First-principles data

With r2SCAN+rVV10, we obtain for Si0.5Al0.29B0.21O1.75 glass (remark: a learned potential made the glass; this method failed its lab check; its conductivities tend to be low) a Allen-Feldman thermal conductivity (600 K) of 0.974 W/(m K).

Calculations on Hf0.81Ba0.19O1.81 glass with r2SCAN+rVV10 (remark: a learned potential made the glass; this method failed its lab check; its conductivities tend to be low) yield a Allen-Feldman thermal conductivity (600 K) of 0.791 W/(m K).

With r2SCAN+rVV10, we obtain for amorphous Nb53Ti47 oxide (remark: a learned potential made the glass; this method failed its lab check; its conductivities tend to be low) a Allen-Feldman thermal conductivity (100 K) of 0.441 W/(m K), a Allen-Feldman thermal conductivity (150 K) of 0.619 W/(m K), a Allen-Feldman thermal conductivity (200 K) of 0.747 W/(m K), a Allen-Feldman thermal conductivity (250 K) of 0.839 W/(m K), a Allen-Feldman thermal conductivity (400 K) of 0.994 W/(m K) and a Allen-Feldman thermal conductivity (500 K) of 1.04 W/(m K).

Calculations on Te0.9As0.1 glass with r2SCAN+rVV10 (remark: a learned potential made the glass; this method failed its lab check; its conductivities tend to be low) yield a Allen-Feldman thermal conductivity (600 K) of 0.141 W/(m K).

Calculations on Al0.66Zr0.34O1.67 glass with r2SCAN+rVV10 (remark: a learned potential made the glass; this method failed its lab check; its conductivities tend to be low) yield a Allen-Feldman thermal conductivity (600 K) of 1.40 W/(m K).

Calculations on amorphous Si50Ti25La16Sr9 oxide with r2SCAN+rVV10 (remark: a learned potential made the glass; this method failed its lab check; its conductivities tend to be low) yield a Allen-Feldman thermal conductivity (600 K) of 0.866 W/(m K).

With r2SCAN+rVV10, we obtain for amorphous In72Zn28 oxide (remark: a learned potential made the glass; this method failed its lab check; its conductivities tend to be low) a Allen-Feldman thermal conductivity (600 K) of 0.894 W/(m K).

Calculations on Ge26Te74 glass with r2SCAN+rVV10 (remark: a learned potential made the glass; this method failed its lab check; its conductivities tend to be low) yield a Allen-Feldman thermal conductivity (600 K) of 0.129 W/(m K).

Calculations on amorphous Zn42Ge30W20In8 oxide with r2SCAN+rVV10 (remark: a learned potential made the glass; this method failed its lab check; its conductivities tend to be low) yield a Allen-Feldman thermal conductivity (600 K) of 0.680 W/(m K).

With r2SCAN+rVV10, we obtain for Ge22S65Se13 glass (remark: a learned potential made the glass; this method failed its lab check; its conductivities tend to be low) a Allen-Feldman thermal conductivity (100 K) of 0.131 W/(m K), a Allen-Feldman thermal conductivity (150 K) of 0.143 W/(m K), a Allen-Feldman thermal conductivity (200 K) of 0.150 W/(m K), a Allen-Feldman thermal conductivity (250 K) of 0.154 W/(m K), a Allen-Feldman thermal conductivity (400 K) of 0.158 W/(m K) and a Allen-Feldman thermal conductivity (500 K) of 0.160 W/(m K).

With r2SCAN+rVV10, we obtain for As27Ge22Te51 glass (remark: a learned potential made the glass; this method failed its lab check; its conductivities tend to be low) a Allen-Feldman thermal conductivity (100 K) of 0.130 W/(m K), a Allen-Feldman thermal conductivity (150 K) of 0.136 W/(m K), a Allen-Feldman thermal conductivity (200 K) of 0.138 W/(m K), a Allen-Feldman thermal conductivity (250 K) of 0.139 W/(m K), a Allen-Feldman thermal conductivity (400 K) of 0.140 W/(m K) and a Allen-Feldman thermal conductivity (500 K) of 0.140 W/(m K).

With r2SCAN+rVV10, we obtain for Sn0.68In0.21Al0.11O1.84 glass (remark: a learned potential made the glass; this method failed its lab check; its conductivities tend to be low) a Allen-Feldman thermal conductivity (100 K) of 0.421 W/(m K), a Allen-Feldman thermal conductivity (150 K) of 0.565 W/(m K), a Allen-Feldman thermal conductivity (200 K) of 0.667 W/(m K), a Allen-Feldman thermal conductivity (250 K) of 0.740 W/(m K), a Allen-Feldman thermal conductivity (400 K) of 0.856 W/(m K) and a Allen-Feldman thermal conductivity (500 K) of 0.891 W/(m K).

Calculations on a-(HfO₂)₀.₆₈₄(Al₂O₃)₀.₃₁₆ with r2SCAN+rVV10 (remark: a learned potential made the glass; this method failed its lab check; its conductivities tend to be low) yield a Allen-Feldman thermal conductivity (100 K) of 0.378 W/(m K), a Allen-Feldman thermal conductivity (150 K) of 0.561 W/(m K), a Allen-Feldman thermal conductivity (200 K) of 0.710 W/(m K), a Allen-Feldman thermal conductivity (250 K) of 0.822 W/(m K), a Allen-Feldman thermal conductivity (400 K) of 1.01 W/(m K) and a Allen-Feldman thermal conductivity (500 K) of 1.08 W/(m K).

With r2SCAN+rVV10, we obtain for (TeO2)0.8(Li2O)0.1(Nb2O5)0.1 glass (remark: a learned potential made the glass; this method failed its lab check; its conductivities tend to be low) a Allen-Feldman thermal conductivity (100 K) of 0.299 W/(m K), a Allen-Feldman thermal conductivity (150 K) of 0.390 W/(m K), a Allen-Feldman thermal conductivity (200 K) of 0.455 W/(m K), a Allen-Feldman thermal conductivity (250 K) of 0.502 W/(m K), a Allen-Feldman thermal conductivity (400 K) of 0.579 W/(m K) and a Allen-Feldman thermal conductivity (500 K) of 0.603 W/(m K).

Calculations on amorphous Hf73Nb17La10 oxide with r2SCAN+rVV10 (remark: a learned potential made the glass; this method failed its lab check; its conductivities tend to be low) yield a Allen-Feldman thermal conductivity (600 K) of 0.947 W/(m K).

Calculations on Zr0.72Ta0.28O2.14 glass with r2SCAN+rVV10 (remark: a learned potential made the glass; this method failed its lab check; its conductivities tend to be low) yield a Allen-Feldman thermal conductivity (600 K) of 1.10 W/(m K).